Calculated properties

ZrAuIn in P-43m by r2SCAN -> unit cell volume 283.2 Å³, number of atoms in the cell 12, volume per atom 23.60 Å³
A15 V3Ge by r2SCAN+D3(BJ) -> unit-cell volume 104.2 Å³, number of atoms in the cell 8, volume per atom 13.03 Å³
Pb2SnSSe2 in Imm2, orthorhombic by r2SCAN -> cell volume 335.8 Å³, number of formula units Z 2
Ba2CaWO6 in I4/m, tetragonal by r2SCAN -> unit-cell volume (Z = 2) 296.6 Å³
Na3ClBr2 in P-3m1, trigonal by HSE06 -> volume of the conventional unit cell 152.5 Å³, number of atoms in the cell 6
Mg2YN in R-3m, rhombohedral by HSE12+SOC -> cell volume V (hexagonal axes, 12 atoms) 231.1 Å³
SrCaTe4 in P4/nbm, tetragonal by PET-OMAD-S (machine-learned potential) -> volume of the conventional unit cell 378.9 Å³, number of formula units Z 2
RhAl in P3m1 by PBE -> unit cell volume (4 atoms) 58.90 Å³
Y3Sc4GaN8 in Pmmm, orthorhombic by PBEsol -> unit cell volume (16 atoms) 195.5 Å³
hexagonal TbInO3 in P63cm, hexagonal by r2SCAN -> cell volume 423.3 Å³, number of atoms in the cell 30, volume per atom 14.11 Å³
In3Al2N2As3 in Cm, monoclinic by LDA -> unit-cell volume 385.2 Å³, number of atoms in the cell 20
Cd4Sn2SeTe5 in P3m1, trigonal by MACE-MPA-0 (machine-learned potential) -> cell volume 351.2 Å³, number of formula units Z 1